Calculated properties

BaCa2Ti2H14 in I4/mmm, no. 139, at 300 K by r²SCAN => phononic part of the thermal conductivity 7.9 W/m·K, lattice thermal conductivity κ_pure of isotopically pure material 8.1 W/m·K, lattice contribution to the thermal conductivity with 100 nm grains 4.6 W/m·K, lattice contribution to the thermal diffusivity 4.6 mm²/s, C_V per unit volume 1.72 MJ/(m³ K), anharmonic phonon linewidth as a percentage of phonon frequency (weighted by heat capacity) 1.3
Mg3SiO4F2 in Pnma, no. 62, at 600 K by r²SCAN => κ_ph ∥ a 4.3 W/m·K, lattice thermal conductivity κ_l in the b direction 4.6 W/m·K, κ_L along c 5.3 W/m·K
AuAsO4 in C2/c, no. 15, at 300 K by r²SCAN => phononic part of the thermal conductivity 8.6 W/m·K, lattice thermal conductivity κ_pure of isotopically pure material 8.6 W/m·K, lattice contribution to the thermal conductivity with 100 nm grains 5.4 W/m·K, lattice contribution to the thermal diffusivity 4.4 mm²/s, C_V per unit volume 1.94 MJ/(m³ K), anharmonic phonon linewidth as a percentage of phonon frequency (weighted by heat capacity) 1.5
Hf2ZrNi4As4 in Pm, no. 6, at 600 K by r²SCAN (remark: metallic, and in good metals electrons carry most of the heat; the lattice part leaves out scattering by electrons, so may be too high) => κ_ph ∥ a 1.6 W/m·K, lattice thermal conductivity κ_l in the b direction 2.6 W/m·K, κ_L along c 2.2 W/m·K
Cu2AuF8 in P-1, no. 2, at 300 K by r2SCAN+rVV10 => κ_ph ∥ a 3.1 W/m·K, lattice thermal conductivity κ_l in the b direction 3.3 W/m·K, κ_L along c 2.6 W/m·K
Ba3UVS6 in R-3c, no. 167, at 300 K by r2SCAN+rVV10 => κ_ph ∥ a 1.7 W/m·K, lattice thermal conductivity κ_l in the b direction 1.7 W/m·K, κ_L along c 2.4 W/m·K
Ba2GaSbO6 in Fm-3m, no. 225, at 600 K by r²SCAN => phononic part of the thermal conductivity 3.6 W/m·K, lattice thermal conductivity κ_pure of isotopically pure material 3.6 W/m·K, lattice contribution to the thermal conductivity with 100 nm grains 3.0 W/m·K, lattice contribution to the thermal diffusivity 1.2 mm²/s, C_V per unit volume 3.00 MJ/(m³ K), anharmonic phonon linewidth as a percentage of phonon frequency (weighted by heat capacity) 5.1
MnPd2O6 in P-31m, no. 162, at 300 K by r2SCAN+rVV10 => κ_ph ∥ a 160 W/m·K, lattice thermal conductivity κ_l in the b direction 160 W/m·K, κ_L along c 6.6 W/m·K
LuCuO2 in P6_3/mmc, no. 194, at 300 K by r²SCAN => phononic part of the thermal conductivity 21 W/m·K, lattice thermal conductivity κ_pure of isotopically pure material 21 W/m·K, lattice contribution to the thermal conductivity with 100 nm grains 8.9 W/m·K, lattice contribution to the thermal diffusivity 9.1 mm²/s, C_V per unit volume 2.33 MJ/(m³ K), anharmonic phonon linewidth as a percentage of phonon frequency (weighted by heat capacity) 1.5
InAl2N3 in Cmc21, at 300 K by r²SCAN => κ_ph ∥ a 61 W/m·K, lattice thermal conductivity κ_l in the b direction 65 W/m·K, κ_L along c 65 W/m·K
BiMgIO6 in P312, at 300 K by r²SCAN => phononic part of the thermal conductivity 4.9 W/m·K, lattice thermal conductivity κ_pure of isotopically pure material 4.9 W/m·K, lattice contribution to the thermal conductivity with 100 nm grains 3.5 W/m·K, lattice contribution to the thermal diffusivity 2.0 mm²/s, C_V per unit volume 2.40 MJ/(m³ K), anharmonic phonon linewidth as a percentage of phonon frequency (weighted by heat capacity) 1.5
Y6PdBr10 in P-1, no. 2, at 300 K by r2SCAN+rVV10 => phononic part of the thermal conductivity 0.86 W/m·K, lattice thermal conductivity κ_pure of isotopically pure material 0.87 W/m·K, lattice contribution to the thermal conductivity with 100 nm grains 0.67 W/m·K, lattice contribution to the thermal diffusivity 0.66 mm²/s, C_V per unit volume 1.30 MJ/(m³ K), anharmonic phonon linewidth as a percentage of phonon frequency (weighted by heat capacity) 2.7
Ba2PN3 in P-1, no. 2, at 600 K by r²SCAN => κ_ph ∥ a 0.89 W/m·K, lattice thermal conductivity κ_l in the b direction 1.1 W/m·K, κ_L along c 1.1 W/m·K
pentavanadium octasulfide (V5S8) in C2/m, no. 12, at 600 K by r²SCAN => κ_ph ∥ a 2.4 W/m·K, lattice thermal conductivity κ_l in the b direction 3.4 W/m·K, κ_L along c 2.9 W/m·K
Ba2Bi2O2Te3 in C2/m, no. 12, at 300 K by r2SCAN+rVV10 => κ_ph ∥ a 0.92 W/m·K, lattice thermal conductivity κ_l in the b direction 2.5 W/m·K, κ_L along c 1.1 W/m·K
Sc4In2O9 in P-3c1, at 300 K by r²SCAN => κ_ph ∥ a 9.5 W/m·K, lattice thermal conductivity κ_l in the b direction 9.5 W/m·K, κ_L along c 10 W/m·K
platinum tetrafluoride (PtF4) in Fdd2, no. 43, at 600 K by r²SCAN => phononic part of the thermal conductivity 1.9 W/m·K, lattice thermal conductivity κ_pure of isotopically pure material 1.9 W/m·K, lattice contribution to the thermal conductivity with 100 nm grains 1.6 W/m·K, lattice contribution to the thermal diffusivity 0.62 mm²/s, C_V per unit volume 3.05 MJ/(m³ K), anharmonic phonon linewidth as a percentage of phonon frequency (weighted by heat capacity) 5.9
CrNbSe4S in P2_1/m, no. 11, at 600 K by r2SCAN+rVV10 (remark: metallic, and in good metals electrons carry most of the heat; the lattice part leaves out scattering by electrons, so may be too high) => κ_ph ∥ a 0.95 W/m·K, lattice thermal conductivity κ_l in the b direction 5.8 W/m·K, κ_L along c 1.8 W/m·K
BaBiO2Cl in Cmcm, at 600 K by r²SCAN => κ_ph ∥ a 1.7 W/m·K, lattice thermal conductivity κ_l in the b direction 0.62 W/m·K, κ_L along c 3.1 W/m·K
tungsten digermanide (WGe2) in Pnma, no. 62, at 600 K by r²SCAN (remark: metallic, and in good metals electrons carry most of the heat; by r2SCAN, their part is 20 W/(m K) at 300 K; the lattice part leaves out scattering by electrons, so may be too high) => phononic part of the thermal conductivity 8.4 W/m·K, lattice thermal conductivity κ_pure of isotopically pure material 8.8 W/m·K, lattice contribution to the thermal conductivity with 100 nm grains 6.2 W/m·K, lattice contribution to the thermal diffusivity 3.2 mm²/s, C_V per unit volume 2.59 MJ/(m³ K), anharmonic phonon linewidth as a percentage of phonon frequency (weighted by heat capacity) 0.65
chalcopyrite ZnSiAs2 in I-42d, at 600 K by r²SCAN => κ_ph ∥ a 10 W/m·K, lattice thermal conductivity κ_l in the b direction 10 W/m·K, κ_L along c 9.4 W/m·K
Cr2(PO4)I in P2_1/c, no. 14, at 300 K by r2SCAN+U => κ_ph ∥ a 2.7 W/m·K, lattice thermal conductivity κ_l in the b direction 1.9 W/m·K, κ_L along c 2.6 W/m·K
AgIrS2 in P21/m, at 300 K by r²SCAN => phononic part of the thermal conductivity 11 W/m·K, lattice thermal conductivity κ_pure of isotopically pure material 12 W/m·K, lattice contribution to the thermal conductivity with 100 nm grains 8.2 W/m·K, lattice contribution to the thermal diffusivity 6.1 mm²/s, C_V per unit volume 1.87 MJ/(m³ K), anharmonic phonon linewidth as a percentage of phonon frequency (weighted by heat capacity) 6.0
YMnS3 in Pnma, no. 62, at 300 K by r²SCAN => phononic part of the thermal conductivity 1.7 W/m·K, lattice thermal conductivity κ_pure of isotopically pure material 1.7 W/m·K, lattice contribution to the thermal conductivity with 100 nm grains 1.4 W/m·K, lattice contribution to the thermal diffusivity 0.88 mm²/s, C_V per unit volume 1.94 MJ/(m³ K), anharmonic phonon linewidth as a percentage of phonon frequency (weighted by heat capacity) 3.2